Computed values

r²SCAN+rVV10 gives Nb$_2$C (201) (Pnma) on top of HfS$_2$ (0001) (P-3m1) (remark: this method failed a lab check: work of separation) a work of separation of 1.40 J/m².
HSE06 hybrid DFT predicts that Y$_7$ScO$_{12}$(21-1) (#15) (3 O termination above 2 O, from the bulk band edges) has a surface electron affinity of 1.34 eV.